Computed values

HSE06 with spin–orbit coupling run on SrPtGe₃ [I4mm], electrons as charge carriers finished: maximum PF/τ at room temperature = 0.79 ×10¹⁰ W/(m K² s), maximum PF/τ at 600 K = 2.6 ×10¹⁰ W/(m K² s), maximum PF/τ at 900 K = 5.1 ×10¹⁰ W/(m K² s)
r2SCAN with spin–orbit coupling run on cinnabar-type mercury(II) selenide [P3₂21], electrons as charge carriers (remark: The undoped crystal's own electrons and holes change the coefficient by 10 μV/K or more up to 10¹⁸ per cm³ at 900 K, and the second set's often at heavier doping and lower temperature too. Those values hang on the gap, and on giving electrons and holes the same relaxation time. r2SCAN usually makes a gap too narrow. HSE06 gives these bands a gap of 1.40 eV) finished: maximum PF/τ at room temperature = 6.0 ×10¹⁰ W/(m K² s), maximum PF/τ at 600 K = 20 ×10¹⁰ W/(m K² s)
HSE06 with spin–orbit coupling run on CaSb₂Te₄ [R3̄m], electrons as charge carriers finished: maximum S²σ/τ at room temperature for abs(S) ≥ 100 μV/K = 2.2 ×10¹⁰ W/(m K² s), maximum S²σ/τ at 600 K for abs(S) ≥ 100 μV/K = 6.1 ×10¹⁰ W/(m K² s)
HSE06 with spin–orbit coupling run on tetragonal caesium lead bromide, mobile holes (h⁺) finished: maximum S²σ/τ at 900 K for abs(S) ≥ 100 μV/K = 9.3 ×10¹⁰ W/(m K² s)
r2SCAN with spin–orbit coupling run on thallium(I) hexafluoroantimonate (TlSbF₆) [R3̄m], mobile holes (h⁺) finished: maximum PF/τ at room temperature = 24 ×10¹⁰ W/(m K² s), maximum PF/τ at 600 K = 33 ×10¹⁰ W/(m K² s), maximum PF/τ at 900 K = 36 ×10¹⁰ W/(m K² s)
r2SCAN with spin–orbit coupling run on Cs2Ni3Se4 [Fmmm], holes (remark: The undoped crystal's own electrons and holes change the coefficient by 10 μV/K or more up to 10¹⁸ per cm³ at 600 K and up to 10¹⁹ at 900 K, and the second set's often at heavier doping and lower temperature too. Those values, of which some even have their sign reversed, hang on the gap, and on giving electrons and holes the same relaxation time. r2SCAN usually makes a gap too narrow. HSE06 gives these bands a gap of 1.93 eV) finished: maximum PF/τ at room temperature = 13 ×10¹⁰ W/(m K² s), maximum PF/τ at 600 K = 17 ×10¹⁰ W/(m K² s), maximum PF/τ at 900 K = 16 ×10¹⁰ W/(m K² s)
HSE06 with spin–orbit coupling run on BaNb₂O₄ [Pbcm], mobile holes (h⁺) finished: maximum PF/τ at room temperature = 3.1 ×10¹⁰ W/(m K² s), maximum PF/τ at 600 K = 8.0 ×10¹⁰ W/(m K² s), maximum PF/τ at 900 K = 15 ×10¹⁰ W/(m K² s)
r2SCAN with spin–orbit coupling run on Ag₂In₂Se₃S [C2], electrons as charge carriers (remark: The undoped crystal's own electrons and holes change the coefficient by 10 μV/K or more up to 10¹⁸ per cm³ at 900 K, and the second set's often at heavier doping and lower temperature too. Those values hang on the gap, and on giving electrons and holes the same relaxation time. r2SCAN usually makes a gap too narrow. HSE06 gives these bands a gap of 1.15 eV) finished: maximum PF/τ at room temperature = 1.2 ×10¹⁰ W/(m K² s), maximum PF/τ at 600 K = 3.3 ×10¹⁰ W/(m K² s), maximum PF/τ at 900 K = 6.1 ×10¹⁰ W/(m K² s)
HSE06 with spin–orbit coupling run on Zn8Se7S [F-43m], electrons finished: maximum PF/τ at room temperature = 1.5 ×10¹⁰ W/(m K² s), maximum PF/τ at 600 K = 4.2 ×10¹⁰ W/(m K² s), maximum PF/τ at 900 K = 7.5 ×10¹⁰ W/(m K² s)
HSE06 with spin–orbit coupling run on TlAlSiO4 [Pnma], electrons finished: maximum PF/τ at room temperature = 3.1 ×10¹⁰ W/(m K² s), maximum PF/τ at 600 K = 8.4 ×10¹⁰ W/(m K² s), maximum PF/τ at 900 K = 15 ×10¹⁰ W/(m K² s)
HSE06 with spin–orbit coupling run on Ba₂CaO₃ [P3̄m1], electrons as charge carriers finished: maximum PF/τ at room temperature = 11 ×10¹⁰ W/(m K² s), maximum PF/τ at 600 K = 30 ×10¹⁰ W/(m K² s), maximum PF/τ at 900 K = 52 ×10¹⁰ W/(m K² s)
HSE06 with spin–orbit coupling run on CaAl2Ge2O8 [P-3], electrons finished: maximum PF/τ at room temperature = 2.8 ×10¹⁰ W/(m K² s), maximum PF/τ at 600 K = 7.7 ×10¹⁰ W/(m K² s), maximum PF/τ at 900 K = 14 ×10¹⁰ W/(m K² s)
HSE06 with spin–orbit coupling run on strontium dialuminate (SrAl₄O₇) [Pmn2₁], electrons as charge carriers finished: maximum PF/τ at room temperature = 2.7 ×10¹⁰ W/(m K² s), maximum PF/τ at 600 K = 7.7 ×10¹⁰ W/(m K² s), maximum PF/τ at 900 K = 14 ×10¹⁰ W/(m K² s)
HSE06 with spin–orbit coupling run on PbSbF7 [P-1], holes finished: maximum PF/τ at room temperature = 5.7 ×10¹⁰ W/(m K² s), maximum PF/τ at 600 K = 8.8 ×10¹⁰ W/(m K² s), maximum PF/τ at 900 K = 12 ×10¹⁰ W/(m K² s)
HSE06 with spin–orbit coupling run on Cu₂ZnGeTe₄ [I4̄], electrons as charge carriers finished: maximum PF/τ at room temperature = 4.2 ×10¹⁰ W/(m K² s), maximum PF/τ at 600 K = 14 ×10¹⁰ W/(m K² s), maximum PF/τ at 900 K = 25 ×10¹⁰ W/(m K² s)
HSE06 with spin–orbit coupling run on TiRuIrGa [F-43m], holes finished: maximum PF/τ at room temperature = 4.9 ×10¹⁰ W/(m K² s), maximum PF/τ at 600 K = 16 ×10¹⁰ W/(m K² s), maximum PF/τ at 900 K = 31 ×10¹⁰ W/(m K² s)
r2SCAN with spin–orbit coupling run on CeMg2Si2-type BaPd₂As₂, electrons as charge carriers (remark: The undoped crystal's own electrons and holes change the coefficient by 10 μV/K or more up to 10²¹ per cm³ at 300 K, up to 10²¹ at 600 K and up to 10²¹ at 900 K, and the second set's often at heavier doping and lower temperature too. Those values hang on the overlap, and on giving electrons and holes the same relaxation time. r2SCAN can close a real gap) finished: maximum PF/τ at room temperature = 2.1 ×10¹⁰ W/(m K² s), maximum PF/τ at 600 K = 5.6 ×10¹⁰ W/(m K² s), maximum PF/τ at 900 K = 9.1 ×10¹⁰ W/(m K² s)
r2SCAN with spin–orbit coupling run on bismuth metaphosphate (BiP₃O₉) [C222₁], electrons as charge carriers finished: maximum PF/τ at room temperature = 11 ×10¹⁰ W/(m K² s), maximum PF/τ at 600 K = 21 ×10¹⁰ W/(m K² s), maximum PF/τ at 900 K = 24 ×10¹⁰ W/(m K² s)
HSE06 with spin–orbit coupling run on InSb₃S₆ [P2₁/m], electrons as charge carriers finished: maximum PF/τ at room temperature = 9.2 ×10¹⁰ W/(m K² s), maximum PF/τ at 600 K = 15 ×10¹⁰ W/(m K² s), maximum PF/τ at 900 K = 25 ×10¹⁰ W/(m K² s)
HSE06 run on DyAgTe2 [P-421m], electrons finished: maximum PF/τ at room temperature = 11 ×10¹⁰ W/(m K² s), maximum PF/τ at 600 K = 38 ×10¹⁰ W/(m K² s), maximum PF/τ at 900 K = 71 ×10¹⁰ W/(m K² s)
r2SCAN with spin–orbit coupling run on SrZnHf2N4 [Cmcm], holes (remark: The undoped crystal's own electrons and holes change the coefficient by 10 μV/K or more up to 10¹⁸ per cm³ at 900 K, and the second set's often at heavier doping and lower temperature too. Those values hang on the gap, and on giving electrons and holes the same relaxation time. r2SCAN usually makes a gap too narrow. HSE06 gives these bands a gap of 1.57 eV) finished: maximum PF/τ at room temperature = 15 ×10¹⁰ W/(m K² s), maximum PF/τ at 600 K = 32 ×10¹⁰ W/(m K² s), maximum PF/τ at 900 K = 45 ×10¹⁰ W/(m K² s)
r2SCAN with spin–orbit coupling run on ScAl₂F₉ [P3̄m1], electrons as charge carriers (remark: The electrons are so heavy that they may hop rather than move in bands, which the calculation assumes) finished: maximum PF/τ at room temperature = 7.4 ×10¹⁰ W/(m K² s), maximum PF/τ at 600 K = 5.8 ×10¹⁰ W/(m K² s), maximum PF/τ at 900 K = 4.4 ×10¹⁰ W/(m K² s)
r2SCAN with spin–orbit coupling run on ordered In₀.₂Al₀.₈Sb [Imm2], electrons as charge carriers finished: maximum PF/τ at room temperature = 24 ×10¹⁰ W/(m K² s), maximum PF/τ at 600 K = 70 ×10¹⁰ W/(m K² s), maximum PF/τ at 900 K = 110 ×10¹⁰ W/(m K² s)
HSE06 with spin–orbit coupling run on HfZr₂Pd₄Sb₄ [I4̄2m], mobile holes (h⁺) finished: maximum PF/τ at room temperature = 18 ×10¹⁰ W/(m K² s), maximum PF/τ at 600 K = 46 ×10¹⁰ W/(m K² s), maximum PF/τ at 900 K = 65 ×10¹⁰ W/(m K² s)